{"formula": "intermetallic MnPd", "sg": "P4/mmm", "case": "under an applied pressure of 12 GPa", "xc": "HSE06", "remark": "not the ground state", "density of electronic states g(E) within roughly 0.2 eV on either side of the Fermi level [states/eV per atom]": 0.275, "spin polarization near the Fermi level [%]": -21.91, "largest on-site spin moment [μB]": 4.361, "expt.": "MnPd (CuAuI type, P4/mmm) at ambient pressure: ordered moment = 4.4 μB (for Mn, 298 K, neutron diffraction)"}
{"formula": "MgHg2Te3", "sg": "Cmc21", "xc": "PBEsol", "remark": "without LO-TO splitting", "top zone-centre optical mode [cm-1]": 245}
{"formula": "intermetallic Lu2Mg", "sg": "P6_3/mmc", "case": "at the lattice parameters of Lu2In", "xc": "PBEsol", "density of electronic states g(E) within roughly 0.2 eV on either side of the Fermi level [states/eV per atom]": 1.190, "polarization-averaged intraband plasma energy [eV]": 2.739, "intraband plasma frequency ωp (E ∥ ab) [eV]": 2.734, "bare c-axis plasma frequency ωp,c [eV]": 2.747, "directionally averaged resistivity–mean free path product [10⁻¹⁶ Ω m²]": 18.35, "ρλ figure of merit for basal-plane transport [10⁻¹⁶ Ω m²]": 18.53}
{"formula": "Cd2Be4Se3Te3", "sg": "P3m1", "case": "+1.6% isotropic strain within the (0001) plane", "xc": "HSE06", "(0001) out-of-plane strain [%]": -0.790}
{"formula": "intermetallic Co3Pt", "sg": "I4/mmm", "xc": "r2SCAN", "magnitude of ms(Co) with SOC [μB]": 2.08, "magnitude of ms(Pt) with SOC [μB]": 0.36, "net spin moment with SOC [μB per formula unit]": 6.24}
{"formula": "Ti4WIr5", "sg": "P4/mmm", "xc": "r2SCAN", "zz component of the W electric-field-gradient tensor in its principal axis system [×10²¹ V/m²]": 7.96, "EFG asymmetry parameter η at the W site": 0.00}
{"formula": "Y8Sb3AsTe4", "sg": "R-3m", "xc": "r2SCAN+rVV10", "interband part of Im ε(ω) at a photon energy of 0.5 eV": 8.4, "interband part of Im ε(ω) at a photon energy of 0.75 eV": 7.0, "interband part of Im ε(ω) at a photon energy of 1 eV": 3.5, "interband part of Im ε(ω) at a photon energy of 1.25 eV": 2.2, "interband part of Im ε(ω) at a photon energy of 1.5 eV": 1.9, "interband part of Im ε(ω) at a photon energy of 2 eV": 4.1}
{"formula": "Ba3Yb2O5Cl2", "sg": "I4/mmm", "xc": "r2SCAN shifted to the HSE06 gap", "E_onset (direct absorption, α = 1/μm) [eV]": 4.98, "computed absorption onset relative to the band gap [eV]": 0.07, "E_onset (direct absorption, α = 10/μm) [eV]": 5.82, "linear absorption coefficient (direct transitions, 589 nm) [per μm]": 0.00, "ideal solar cell efficiency for a 0.5 μm thick absorber with direct absorption only [%]": 0.0}
{"formula": "non-crystalline Hf33.33O66.67", "case": "Pt dopant on a Hf site (Pt_Hf), mean across sites", "xc": "HSE06", "remark": "this method missed its lab check; a learned potential made the glass", "vertical transition level (-3 → -2) relative to the valence band maximum [eV]": 2.15, "vertical defect level below Ec, charge state -3 to -2 [eV]": 3.47, "vertical transition level (-3 → -4) relative to the valence band maximum [eV]": 5.19, "vertical defect level below Ec, charge state -3 to -4 [eV]": 0.42, "vertical transition level (-4 → -3) relative to the valence band maximum [eV]": 1.94, "vertical defect level below Ec, charge state -4 to -3 [eV]": 3.68}
{"formula": "C12H11BrO4S", "sg": "P-1", "xc": "r2SCAN+SOC", "SOC-induced valence-band spin splitting [meV]": 0.00, "k-linear spin-splitting coefficient of the valence band [eV Å]": 0.00, "SOC-induced conduction-band spin splitting [meV]": 0.00, "conduction-band spin-splitting constant α [eV Å]": 0.00}
{"formula": "InPO4", "sg": "Pnma", "case": "temp. 600 K", "xc": "r2SCAN", "wavenumber below which vibrational modes carry 50% of the heat current [cm-1]": 58, "wavenumber below which vibrational modes carry 90% of the heat current [cm-1]": 234}
{"formula": "4H-SnS2", "xc": "r2SCAN+SOC", "thermoelectric power of the undoped crystal parallel to the a axis at 900 K [μV K⁻¹]": -730, "undoped thermopower at 900 K with ∇T along c [μV K⁻¹]": -62}
{"formula": "CaNb2F12 (calcium niobium fluoride)", "sg": "C2", "case": "n-type carriers", "xc": "r2SCAN+SOC", "remark": "The electrons are so heavy that they may hop rather than move in bands, which the calculation assumes", "thermopower at 600 K for a doping level of 1e+18 cm⁻³ [μV K⁻¹]": -853, "thermopower at 600 K for a doping level of 1e+19 cm⁻³ [μV K⁻¹]": -655, "thermopower at 600 K for a doping level of 1e+20 cm⁻³ [μV K⁻¹]": -456, "thermopower at 600 K for a doping level of 1e+21 cm⁻³ [μV K⁻¹]": -258}
{"formula": "Na3BiO4 (sodium bismuth oxide)", "sg": "P2/c", "xc": "r2SCAN", "static k value": 11}
{"formula": "Ba2ZrSnO6 (barium zirconium tin oxide)", "sg": "Fm-3m", "case": "neutral vacancy on the Zr sublattice (V_Zr), μ_Zr at the Zr-rich limit", "xc": "r2SCAN", "energy of formation [eV]": 16.2}
{"formula": "intermetallic BaMg6Tl2", "sg": "P4/mmm", "xc": "r2SCAN", "V/N [Å³ per atom]": 27}
{"formula": "intermetallic YSc2Ir", "sg": "Cmcm", "xc": "r2SCAN", "density of states at the Fermi level with spin-orbit coupling [per eV per atom]": 1.17, "cohesive energy Ec including the spin-orbit interaction [eV/atom]": 5.23}
{"formula": "LuBiO4 (lutetium bismuth oxide)", "sg": "P2/c", "case": "(001) facet, film 8.1 angstroms in thickness", "xc": "PBEsol", "CBM depth below vacuum [eV]": 6.4}
{"formula": "Mn4FeO8 (manganese iron oxide)", "sg": "C2/m", "xc": "r2SCAN+U", "electron effective mass along the b axis [mₑ]": 0.40, "effective mass mn* for electrons 2° away from the c axis [mₑ]": 1.5, "me* at 2° from the (100) plane normal [mₑ]": 22}
{"formula": "CaAgF3 (calcium silver fluoride)", "sg": "Pnma", "xc": "r2SCAN", "upper limit of the phonon spectrum [cm-1]": 477, "highest zone-center longitudinal optical phonon frequency [cm-1]": 477, "average phonon frequency [cm-1]": 200, "first-moment Debye temperature [K]": 384, "maximum phonon gap [cm-1]": 0, "zero-point vibrational energy (ZPVE) [meV atom⁻¹]": 37.2}
{"formula": "intermetallic Sc5RhPd4", "sg": "P4/mmm", "case": "+2% isotropic strain within the (100) plane", "xc": "r2SCAN", "density of electronic states g(E) within roughly 0.2 eV on either side of the Fermi level [states/eV per atom]": 0.593, "average in-plane normal stress (+ tensile, − compressive) [GPa]": 3.717}
{"formula": "Yb2ZnOsO6 (ytterbium zinc osmium oxide)", "sg": "C2/m", "xc": "r2SCAN", "ωp [eV]": 0.37, "√⟨v_F²⟩ [×10⁵ m/s]": 0.22, "resistivity–mean free path product (ρλ) [×10⁻¹⁶ Ω m²]": 90.3, "min. plasma freq. [eV]": 0.16, "ħω_p (max) [eV]": 0.51, "figure of merit ρλ along the optimal transport axis [×10⁻¹⁶ Ω m²]": 52.4}
{"formula": "Co3Ga2Al2", "sg": "R-3m", "xc": "r2SCAN", "volume scaling exponent of the magnetic moment": 4.39, "modulus of hydrostatic compression [GPa]": 133}
{"formula": "PdSnS", "sg": "Pca21", "xc": "PET-OMat-S (machine-learned potential)", "bulk modulus K [GPa]": 93}